Task: estimate the PBEsol result for tetragonal Mn3CoSn4 (P4/mmm).
Answer: volume of the conventional unit cell 133.9 Å³ and number of atoms in the cell 8

Task: estimate the PET-MAD-S 1.6 (machine-learned potential) result for rhombohedral Li6TeO6 (R-3).
Answer: unit-cell volume (hexagonal axes, Z = 3) 374.5 Å³ and volume per atom 9.602 Å³